* cobalt containing dissolved bromine at 550 kelvin: r²SCAN free energy of segregation to grain boundaries -1.515 eV, segregation energy at the deepest site -1.572 eV, volume added per dissolved atom 7.688 Å³